DFT results

r2SCAN meta-GGA gives Sc4Ni2PdAg (#166) a states at the Fermi level per eV per atom of its element (Sc 3d) of 0.63, a states at the Fermi level per eV per atom of its element (Ni 3d) of 0.44, a states at the Fermi level per eV per atom of its element (Pd 4d) of 0.19 and a states at the Fermi level per eV per atom of its element (Ag 4d) of 0.059. phonons at Γ and the response to a field (r²SCAN) gives BeGeN2 (#33) a static permittivity, as AMSET was given it of 9.1 and a polar phonon's effective energy of 101 meV. r2SCAN meta-GGA gives Y6CuAl2 (#136) a plasma frequency of 1.92 eV, a rms Fermi velocity of 1.98 ×10⁵ m/s, a resistivity times mean free path of 29.4 ×10⁻¹⁶ Ω m², a lowest plasma frequency of 1.38 eV, a highest plasma frequency of 2.14 eV and a resistivity times mean free path along best axis of 24.8 ×10⁻¹⁶ Ω m². r2SCAN meta-GGA predicts that PdIn2GeS4 (P1) has a volume of 21.9 Å³ per atom. GGA-PBEsol gives CdHgSTe (Cm) a lowest optical phonon at the zone centre (negative if imaginary) of 21.48 cm⁻¹. r2SCAN meta-GGA gives a neutral oxygen vacancy in ZrMo2O8 (#31) (2a position, fractional coordinates 0, 0.72, 0.79, oxygen-rich environment) a unrelaxed formation energy of 5.09 eV and a change of net moment of 2 μB. r2SCAN meta-GGA gives NaGdP2S6 (#2) a nearest neighbours (P–S) of 2.01 Å, a nearest neighbours (Gd–S) of 2.81 Å and a nearest neighbours (Na–S) of 2.85 Å. r2SCAN meta-GGA predicts that Ir-193 Mossbauer data on MoCrIr2 (#123) has an isomer shift against Ir metal (Ir) of 1.06 mm/s.